Computed values

compound	symmetry	functional	result
CuGa2PS2	I-4m2, #119	DFT-PBEsol	conventional cell volume (12 atoms) 226.9 Å³
Hg2SnCl6	C2/m	DFT-r2SCAN	conventional cell volume 549.4 Å³; number of atoms in the cell 18